Calculated properties

[PBEsol] Au1 Ge1 Sc1 (space group P6_3mc), +0.5% equibiaxial strain in (0001): direction-averaged ωp = 1.556 eV, in-plane Drude plasma frequency = 1.713 eV, intraband plasma frequency ωp (E ∥ c) = 1.178 eV, bulk resistivity × MFP, directional mean = 71.90 10⁻¹⁶ Ω m², resistivity–mean free path product in the basal plane = 70.03 10⁻¹⁶ Ω m², c-axis resistivity–mean free path product = 75.96 10⁻¹⁶ Ω m²